Simulation summary

1. In2TeS2 (I41md), S 2p core level, reference: 2H-TaS2, in space group 194: r2SCAN E_B referred to the valence-band maximum (VBM) 160.90 eV, core-level shift (CLS) 0.09 eV, initial-state CLS -0.40 eV, core-hole screening contribution to the binding energy shift 0.50 eV
2. BaYCuSe3 (Cmcm), -2% biaxial strain in the (001) plane: r2SCAN longest Se–neighbour distance in the first coordination sphere 2.840 Å, out-of-plane strain normal to (001) 1.014 %
3. ordered Mg0.4Cd0.6Te0.2S0.8 (I-4m2), at 300 K: r²SCAN+rVV10 force from third-order IFCs as % of that from second-order IFCs at classical thermal displacements 23, percent of heat-carrying phonon scattering due to four-phonon processes 21, coherence contribution to lattice thermal conductivity in percent 3
4. NaPb2GaI6 (R3): r²SCAN+rVV10 nearest-neighbour Na–I distance 3.14 Å, nearest-neighbour Ga–I distance 3.20 Å, nearest-neighbour Pb–I distance 3.20 Å
5. FeCuCaGe2 (I-4m2): MN15-L (remark: not the ground state) net spin moment 0.62 μB/atom
6. Al6Ca10Si13N30 (P1): r2SCAN electron band mass 1.60 m₀
7. amorphous SiO2–HfO2 dielectric stack incorporating a layer of Ge–Ta–O with cation fractions of 50% Ge and 50% Ta: r2SCAN (remark: a learned potential made the glass) Vth change -0.232 V, added thickness 3.03 Å, (E − E_crystalline oxide) per cation 0.259 eV
8. Cd2OTe (I-42d): r²SCAN + spin-orbit coupling (remark: The undoped crystal's own electrons and holes change the coefficient by 10 μV/K or more up to 10²⁰ per cm³ at 300 K, up to 10²⁰ at 600 K and up to 10²¹ at 900 K, and the second set's often at heavier doping and lower temperature too. Those values, of which some even have their sign reversed, hang on the gap, and on giving electrons and holes the same relaxation time. r2SCAN usually makes a gap too narrow. HSE06 gives these bands a gap of 0.41 eV) undoped Seebeck coefficient at 300 K -73 uV/K, undoped Seebeck coefficient at 600 K -68 uV/K, undoped Seebeck coefficient at 900 K -69 uV/K
9. Ru6NbTa2Ti3 (Fmm2), hafnium substituting for titanium (site 3 of 3), 1 in 6: HSE06 (remark: doubtful: it includes the strain energy of another functional's geometry) energy of substitution 0.24 eV
10. K5CaGeO8P (P21): HSE06 net spin moment 0.00 μB/atom
11. Y2W3O12 (P-1), gap: HSE06, wavelength: 420, thickness: 500: r²SCAN with independent particles and HSE06's gap, where absorption reaches 1 per μm (remark: by direct transitions alone, 0.13 eV above the indirect gap) E(α = 1 μm⁻¹) 5.89 eV
12. Fdd2 Ag2O3(010)/Pm-3m BaSnO3(110) junction: r²SCAN+rVV10 W_sep 1.62 J m-2, minimum atom–atom distance between film and substrate 1.98 Å, interfacial dipole 0.360 eV
13. amorphous Cu0.64La0.23Al0.13: r2SCAN (remark: a learned potential made the glass; this method failed its lab check) total thermal conductivity κ at 300 K 5.46 W m⁻¹ K⁻¹, k_e (T = 300 K) 5.07 W m⁻¹ K⁻¹, lattice thermal conductivity κ_L at 300 K 0.39 W m⁻¹ K⁻¹
14. In2S2BrI (Cm): RS-DDH theoretical direct gap E_g,dir 3.188 eV
15. Pd3Nb2Se8 (Pbam), at 300 K: r2SCAN κ_L,a 2.9 W m⁻¹ K⁻¹, b-axis lattice thermal conductivity 2.0 W m⁻¹ K⁻¹, c-axis lattice thermal conductivity 20 W m⁻¹ K⁻¹
16. ZrFe4P2 (P42/mnm): r2SCAN unscreened Drude ħω_p 3.09 eV, lowest bare plasma energy over all polarisations 2.84 eV, total solar absorptance of an opaque surface 43 %, visible light transmittance of a 10 nm film 24 %, mean imaginary part of the interband dielectric function from 800 to 2500 nm 39